DFT results

* In₃P₂As (#71): r2SCAN meta-GGA conventional cell volume (12 atoms) 258.0 Å³